compound & space group & theory & result \\
\hline
monoclinic C12H8F2N2 & P21/c & r2SCAN+rVV10 & electron m* (∥ b) 3.1 m_e; m_e*[100] 10 m_e \\
triclinic BaSiB2Se6 & P1 & r²SCAN & m_e* at 18° from the ab-plane normal 0.32 m_e; conduction-band effective mass at 14° from [1−10] 0.86 m_e; conduction-band effective mass at 12° from [110] 1.6 m_e \\
monoclinic Ni2PtF8 & C2/m & r2SCAN+U & electron m* (∥ b) 1.6 m_e; electron effective mass at 3° from the a axis 5.2 m_e; m_e* at 3° from the ab-plane normal 20 m_e \\
orthorhombic RbCd2F5 & Immm & r²SCAN & electron m* (∥ b) 0.47 m_e; m_e*[100] 0.48 m_e; c-axis electron effective mass 0.49 m_e \\
triclinic Sr6Sb2O11 & P1 & r²SCAN & conduction-band effective mass at 5° from [1−10] 0.45 m_e; conduction-band effective mass at 7° from [110] 0.49 m_e; m_e* at 4° from the ab-plane normal 0.57 m_e \\
monoclinic Y4U2O11 & C2 & r2SCAN+U & conduction-band effective mass at 2° from [10−1] 18 m_e; conduction-band effective mass at 27° from [101] 26 m_e \\
monoclinic C14H12O10Pb2S2 & P21/c & r2SCAN+rVV10 & m_e* at 2° from the ab-plane normal 2.7 m_e; electron effective mass at 2° from the a axis 14 m_e; electron m* (∥ b) 20 m_e \\
rhombohedral lanthanum sesquiselenide (La2Se3) & R-3c & r2SCAN+rVV10 & conduction-band effective mass parallel to the ab plane 1.3 m_e; c-axis electron effective mass 1.7 m_e \\
monoclinic Ag2MgMnO4 & P2/m & r2SCAN+U & electron m* (∥ b) 0.67 m_e; electron effective mass at 6° from the a axis 3.9 m_e; m_e* at 6° from the ab-plane normal 8.4 m_e \\
monoclinic TlHgAuS2 & P2/c & r2SCAN+rVV10 & conduction-band effective mass at 6° from [101] 0.29 m_e; conduction-band effective mass at 5° from [10−1] 0.35 m_e; electron m* (∥ b) 0.38 m_e \\
Li5Ni3Ti2O10 & P-1 & r2SCAN+U & conduction-band effective mass at 21° from [110] 1.5 m_e; conduction-band effective mass at 11° from [1−11] 3.3 m_e; conduction-band effective mass at 25° from [011] 35 m_e \\
orthorhombic H2SeO4 & P212121 & r2SCAN+rVV10 & m_e*[100] 0.60 m_e; electron m* (∥ b) 0.60 m_e; c-axis electron effective mass 0.70 m_e \\
tetragonal Li2SrGeTe4 & I-42m & r2SCAN+rVV10 & conduction-band effective mass parallel to the ab plane 0.32 m_e; c-axis electron effective mass 0.28 m_e \\
trigonal BaGaAs & P3m1 & r2SCAN+rVV10 & conduction-band effective mass parallel to the ab plane 0.27 m_e; c-axis electron effective mass 0.75 m_e \\
monoclinic In2ZrSe3 & P21/m & r2SCAN+rVV10 & electron m* (∥ b) 0.31 m_e; conduction-band effective mass at 7° from [10−1] 2.6 m_e; conduction-band effective mass at 6° from [101] 7.1 m_e \\
monoclinic Tl2TbYS4 & P2/m & r2SCAN+rVV10 & electron effective mass perpendicular to the ab plane 0.73 m_e; electron m* (∥ b) 1.2 m_e; m_e*[100] 1.3 m_e \\